NiPS in P213 by r²SCAN → nickel phonon band centre 205 cm-1, phosphorus phonon band centre 301 cm-1, sulfur phonon band centre 284 cm-1
Li4FeN2 in P-1 by r²SCAN → lithium phonon band centre 389 cm-1, iron phonon band centre 229 cm-1, nitrogen phonon band centre 439 cm-1
Ba2MnO3F in P4/nmm by r2SCAN+U → mean vibrational frequency 232 cm-1, ΘD from the first moment of the phonon DOS 445 K, width of the largest phonon bandgap 0 cm-1, vibrational zero-point energy 43.1 meV atom⁻¹, isochoric specific heat capacity (298 K) 0.390 kJ/(kg K)
Heusler Ru2HfSn in Fm-3m by r²SCAN → ruthenium phonon band centre 184 cm-1, hafnium phonon band centre 139 cm-1, tin phonon band centre 164 cm-1